DFT results

1. Nb4AlC3 [P63/mmc], dilute Si solute: DFT (r2SCAN) (remark: it replaces Al) heat of solution at saturation 1.26 eV, change of volume -2.5 Å³ per solute atom